Computed values

HSE06 run on zinc blende aluminum antimonide, biaxially strained by -3.6% in the (001) plane finished: lowest q = 0 optical phonon frequency ν_opt (minus sign if imaginary) = 330.4 cm-1
r2SCAN run on TaAl5 [P6_322, hexagonal] finished: Bader volume averaged over Ta sites = 23.2 Å^3, Bader volume averaged over Al sites = 14.5 Å^3
HSE06+D3(BJ) run on Ta3ReS6Se2 [Imm2, orthorhombic], biaxially strained by +3% in the (010) plane finished: theoretical electronic band gap = 0.0 eV
r2SCAN run on KMo3Se3 [P6_3/m, hexagonal] finished: daylight transmittance of a 10 nm film = 38 %, width of the energy range where the principal components of Re ε differ in sign = 0.44 eV, mean ε2 over 800–2500 nm (interband only, no Drude term) = 0.39
r2SCAN run on SrCa2(TeO3)3 [P21] finished: highest polar longitudinal optical phonon frequency = 802 cm-1
r²SCAN+U run on AgCu3F9 [P2_1, monoclinic] finished: EFG Vzz (Ag) = -21.7 ×10²¹ V/m², EFG asymmetry parameter η at the Ag site = 0.85
r2SCAN run on Sr10Mg5W2Mo3O30 [C2/m, monoclinic] finished: volume per atom = 12 Å³/atom
r2SCAN run on Y2IrAl3 [P6_3/mmc, hexagonal] finished: Bader volume averaged over Y sites = 16.0 Å^3, Bader volume averaged over Ir sites = 36.9 Å^3, Bader volume averaged over Al sites = 15.2 Å^3
r²SCAN+rVV10 run on K2ScUSe4 [P2/m, monoclinic] finished: density of states at the Fermi level = 0.069 per eV per atom
r2SCAN run on AgV4Se8 [C2/m, monoclinic] finished: Ag 4d partial density of states at the Fermi level per eV per Ag atom = 0.19, V 3d partial density of states at the Fermi level per eV per V atom = 0.32, Se 4p partial density of states at the Fermi level per eV per Se atom = 0.23
HSE06 run on wurtzite aluminum nitride [P6_3mc, hexagonal], Si-N pair (Si_Al–N_i) (remark: the host may rearrange around Si_Al–N_i(-2)) finished: metastable (-1/-2) thermodynamic transition level above the valence band edge = 3.85 eV, metastable (-1/-2) thermodynamic transition level below the conduction band edge = 1.75 eV
r²SCAN+rVV10 run on Ag5GaCl8 [I-4, tetragonal] finished: volume per atom = 27 Å³/atom